Computed values

VZn intermetallic (P4/nmm) / r²SCAN / bulk modulus B: 135 GPa
KZn(SO4)Cl (P2_1) / r²SCAN / mass density: 2.77 g/cc / energy above the convex hull of competing phases: -13 meV/atom / energy of cohesion: 4.01 eV atom⁻¹
RbNaMn2O4 (Pmmn) / r2SCAN+rVV10 / magnetic moment: 0.00 μ_B/atom
ScSb3SeTe5 (Pm) / PET-OMat-S+D3(BJ) (machine-learned potential) / lowest ω_opt(Γ) (< 0 if imaginary): 43.21 cm^-1